Task: estimate the DFT (r2SCAN) result for ZrPt2Sn [No. 131].
Answer: unit cell volume 301.6 Å³ and number of atoms in the cell 16

Q: What does PBEsol+D3(BJ) give for KO [P63/mmc]?
A: The cell volume (8 atoms) is 131.7 Å³.